| compound | space group | case | theory | formation energy [eV per atom] | observed |
|---|---|---|---|---|---|
| GdCo2B2 | I4/mmm | - | r2SCAN meta-GGA | -0.48 | - |
| monoclinic La2RuAgGa | P21/m, No. 11 | - | r2SCAN meta-GGA | -0.40 | - |
| B2 iron rhodium | - | - | r2SCAN meta-GGA | -0.23 | - |
| tetragonal Th2SbN2 | I4/mmm, No. 139 | - | r2SCAN meta-GGA | -1.75 | - |
| D019 Fe3Ga | P63/mmc | - | r2SCAN meta-GGA | -0.09 | - |
| antifluorite Be2B | Fm-3m | - | BLYP | -0.05 | formation enthalpy = -16.7 kcal/mol (298 K) |
| tetragonal Zr2TcIn | P4/mmm, No. 123 | - | r2SCAN meta-GGA | -0.46 | - |
| Cs3SbBr2F6 | C2/m | - | r2SCAN meta-GGA | -2.48 | - |
| tetragonal YTiSe | P4/nmm, No. 129 | - | HSE06 hybrid DFT | -1.21 | - |
| tetragonal ScZr3Pd4 | I4/mmm, No. 139 | - | r2SCAN meta-GGA | -0.66 | - |
| triclinic Sr12PbBi5PtSc5O36 | P1, No. 1 | - | r2SCANh | -2.51 | - |
| hexagonal YMgB4 | P6/mmm, No. 191 | m/n superlattice, m = 1, n = 1 | MS-PBEl | -0.32 | - |